Calculated properties

We ran r2SCAN+U on monoclinic Fe2Rb4O5 (space group C2/c, No. 15) and found that its volume of the unit cell (Z = 4) is 877.4 Å³. We ran r2SCAN+rVV10 on BaCuSb (space group P-6m2) and found that its volume of the unit cell (3 atoms) is 86.01 Å³. We ran r²SCAN on Hf3AuN (space group Pm-3m) and found that its volume of the unit cell is 84.33 Å³ and its number of formula units Z is 1. We ran r²SCAN on tetragonal Mg2KCsAs2 (space group P4mm, No. 99) and found that its volume of the unit cell is 177.3 Å³ and its number of formula units Z is 1. When rhombohedral Pt3B2 (space group R-3c, No. 167) is calculated with GGA-PBEsol, the volume of the unit cell (hexagonal axes) is 362.6 Å³ and the number of atoms in the cell is 30. We ran r²SCAN on V2Pd (space group Fmmm) and found that its volume of the unit cell (Z = 4) is 164.9 Å³. When monoclinic VTa2C3 (space group C2/c, No. 15) is calculated with GGA-PBEsol, the volume of the unit cell is 248.3 Å³, the number of formula units Z is 4 and the volume per atom is 10.34 Å³. When tetragonal NbIn3S6 (space group I-4m2, No. 119) is calculated with r2SCAN+rVV10, the volume of the unit cell (Z = 8) is 1778 Å³.